At the r2SCAN+rVV10 level, Br8Ga2TlU in P2/m shows a volume per atom of 36 A^3/atom.

At the r2SCAN+rVV10 level, K2S3Sb2Te in P1 shows a volume per atom of 32 A^3/atom.

At the r²SCAN level, Ti5Ru4Ag in P4/mmm shows a volume per atom of 15 A^3/atom.

According to HSE06, cubic dimagnesium germanide (+2% uniaxial strain along [001]) has a volume per atom of 22 A^3/atom.